r2SCAN gives Zr5Al2Te2 [Cmce, no. 64] a mean Bader charge (Zr) of 1.08 e, a mean Bader charge (Al) of -1.26 e and a mean Bader charge (Te) of -1.44 e.
r²SCAN+rVV10 predicts that C8H10CdCl2N4 [Pc] has a mean Bader charge (Cd) of 1.18 e, a mean Bader charge (C) of 0.56 e, a mean Bader charge (N) of -1.31 e, a mean Bader charge (H) of 0.09 e and a mean Bader charge (Cl) of -0.68 e.
r²SCAN+U predicts that MnTa2(P2O7)3 [P21/c, no. 14] has a mean Bader charge (Mn) of 1.67 e, a mean Bader charge (Ta) of 3.18 e, a mean Bader charge (P) of 3.91 e and a mean Bader charge (O) of -1.50 e.
r²SCAN+rVV10 predicts that K2Pu2VS6 [C2/m, no. 12] has a mean Bader charge (K) of 0.82 e, a mean Bader charge (Pu) of 1.90 e, a mean Bader charge (V) of 1.49 e and a mean Bader charge (S) of -1.16 e.
r2SCAN gives Mg6IrPt5 [Cmmm, no. 65] a mean Bader charge (Mg) of 1.62 e, a mean Bader charge (Ir) of -1.71 e and a mean Bader charge (Pt) of -1.61 e.
r2SCAN gives La2Rh3GaSi4 [P-4m2, no. 115] a mean Bader charge (La) of 1.55 e, a mean Bader charge (Rh) of -1.23 e, a mean Bader charge (Ga) of 0.06 e and a mean Bader charge (Si) of 0.13 e.
r²SCAN+rVV10 predicts that Zn3In2Se6 [P3m1, no. 156] has a mean Bader charge (Zn) of 0.83 e, a mean Bader charge (In) of 1.17 e and a mean Bader charge (Se) of -0.80 e.
r2SCAN predicts that ScZrIrZn [F-43m, no. 216] has a mean Bader charge (Sc) of 1.60 e, a mean Bader charge (Zr) of 1.54 e, a mean Bader charge (Ir) of -2.50 e and a mean Bader charge (Zn) of -0.64 e.
r²SCAN+rVV10 gives Pb2SCl2 [P-3m1, no. 164] a mean Bader charge (Pb) of 1.20 e, a mean Bader charge (S) of -1.09 e and a mean Bader charge (Cl) of -0.66 e.
r2SCAN gives TaN [I41md, no. 109] a mean Bader charge (Ta) of 1.66 e and a mean Bader charge (N) of -1.66 e.
r²SCAN+rVV10 gives Y3ScTe6 [R-3, no. 148] a mean Bader charge (Y) of 1.87 e, a mean Bader charge (Sc) of 1.71 e and a mean Bader charge (Te) of -1.22 e.
r2SCAN predicts that BaCrOsO6 [P312] has a mean Bader charge (Ba) of 1.72 e, a mean Bader charge (Cr) of 1.98 e, a mean Bader charge (Os) of 2.64 e and a mean Bader charge (O) of -1.06 e.